According to r²SCAN+rVV10 shifted to the HSE06 gap, CH4N6 (P21/c) has an optical absorption edge at 1 μm⁻¹ (direct transitions only) of 5.46 eV, a calculated absorption threshold measured from the band-gap energy of 0.07 eV, an optical absorption edge at 10 μm⁻¹ (direct transitions only) of 5.48 eV, an α_direct at λ = 589 nm of 0.00 per μm and a photovoltaic efficiency limit of a 0.5 μm film from direct optical transitions of 0.0 %.

According to r²SCAN shifted to the HSE06 gap + spin-orbit coupling, LiPoO2Br (P2_1/m) has an optical absorption edge at 1 μm⁻¹ (direct transitions only) of 3.71 eV, a calculated absorption threshold measured from the band-gap energy of 0.18 eV, an optical absorption edge at 10 μm⁻¹ (direct transitions only) of 3.77 eV, an α_direct at λ = 589 nm of 0.00 per μm and a photovoltaic efficiency limit of a 0.5 μm film from direct optical transitions of 0.5 %.